Co9B2CSn3 (space group P-3m1)
functional: r²SCAN
unit cell volume (Z = 1): 167.5 Å³
volume per atom: 11.17 Å³